Simulation summary

compound & symmetry & functional & result \\
\hline
Pt₅CaSb & R-3 & r²SCAN & electrons per atom (filled shells, Pt 5d) 9.1; band centre from the Fermi level (filled shells, Pt 5d) -3.24 eV; electrons per atom (filled shells, Sb 5s) 1.7; band centre from the Fermi level (filled shells, Sb 5s) -10.12 eV; electrons per atom (filled shells, Sb 5p) 3.2; band centre from the Fermi level (filled shells, Sb 5p) -4.73 eV \\
AgCoLa₂ & Amm2 & r²SCAN & electrons per atom (filled shells, La 5d) 2.4; band centre from the Fermi level (filled shells, La 5d) -1.53 eV; electrons per atom (filled shells, La 4f) 0.2; band centre from the Fermi level (filled shells, La 4f) -1.24 eV; electrons per atom (filled shells, Co 3d) 7.8; band centre from the Fermi level (filled shells, Co 3d) -1.79 eV \\
KS₃ & P2₁/c & r2SCAN+rVV10 & electrons per atom (filled shells, K 3p) 6.0; band centre from the valence band top (filled shells, K 3p) -13.29 eV; electrons per atom (filled shells, S 3p) 4.3; band centre from the valence band top (filled shells, S 3p) -3.30 eV \\
BaGeV₂O₈ & C2/m & r²SCAN & electrons per atom (filled shells, V 3d) 2.9; band centre from the valence band top (filled shells, V 3d) -2.99 eV; electrons per atom (filled shells, O 2p) 4.9; band centre from the valence band top (filled shells, O 2p) -2.09 eV \\
PuTlLiCl₅ & C2/c & r2SCAN+U & electrons per atom (filled shells, Tl 6s) 2.0; band centre from the valence band top (filled shells, Tl 6s) -3.74 eV; electrons per atom (filled shells, Tl 6p) 0.6; electrons per atom (filled shells, Pu 6d) 1.7; electrons per atom (filled shells, Pu 5f) 5.2; band centre from the valence band top (filled shells, Pu 5f) -0.55 eV \\
Ga₃Sr₆O & Cmc2₁ & r²SCAN & electrons per atom (filled shells, Ga 4s) 1.6; band centre from the Fermi level (filled shells, Ga 4s) -5.70 eV; electrons per atom (filled shells, Ga 4p) 3.1; band centre from the Fermi level (filled shells, Ga 4p) -1.04 eV; electrons per atom (filled shells, O 2p) 5.4; band centre from the Fermi level (filled shells, O 2p) -3.94 eV \\
HgIn2Se4 & I-4 & r2SCAN+rVV10 & electrons per atom (filled shells, Hg 5d) 10; band centre from the valence band top (filled shells, Hg 5d) -6.34 eV; electrons per atom (filled shells, In 5s) 1.0; band centre from the valence band top (filled shells, In 5s) -5.85 eV; electrons per atom (filled shells, In 5p) 1.6; electrons per atom (filled shells, Se 4p) 4.6 \\
Ag₃IrMg₆ & P2₁/m & r²SCAN & electrons per atom (filled shells, Ir 5d) 8.8; band centre from the Fermi level (filled shells, Ir 5d) -2.19 eV; electrons per atom (filled shells, Ag 4d) 9.9; band centre from the Fermi level (filled shells, Ag 4d) -5.39 eV \\
Cs3Sn2(SO4)2Cl3 & C2/m & r²SCAN & electrons per atom (filled shells, Cs 5p) 6.0; band centre from the valence band top (filled shells, Cs 5p) -6.93 eV; electrons per atom (filled shells, Sn 5s) 1.8; band centre from the valence band top (filled shells, Sn 5s) -4.09 eV; electrons per atom (filled shells, Sn 5p) 1.1; band centre from the valence band top (filled shells, Sn 5p) -3.19 eV \\
Zn₄Au₂Ti₃ & C2/m & r²SCAN & electrons per atom (filled shells, Ti 3d) 3.1; band centre from the Fermi level (filled shells, Ti 3d) -1.61 eV; electrons per atom (filled shells, Au 5d) 9.6; band centre from the Fermi level (filled shells, Au 5d) -5.35 eV; electrons per atom (filled shells, Zn 3d) 9.9; band centre from the Fermi level (filled shells, Zn 3d) -7.49 eV \\
AlPdGd & P-62m & r²SCAN & electrons per atom (filled shells, Al 3p) 2.2; band centre from the Fermi level (filled shells, Al 3p) -2.54 eV \\
Ti3Fe2Ag & P4/mmm & r²SCAN & electrons per atom (filled shells, Ti 3d) 2.9; band centre from the Fermi level (filled shells, Ti 3d) -1.97 eV; electrons per atom (filled shells, Fe 3d) 6.9; band centre from the Fermi level (filled shells, Fe 3d) -2.12 eV; electrons per atom (filled shells, Ag 4d) 9.7; band centre from the Fermi level (filled shells, Ag 4d) -5.40 eV \\